Simulation summary

Heusler YMgZn$_2$ / r2SCAN / total spin moment per formula unit 0.00 μB
BaFe(AsO$_4$)$_2$ [C2] / r²SCAN+U / total spin moment per formula unit 6.0 μB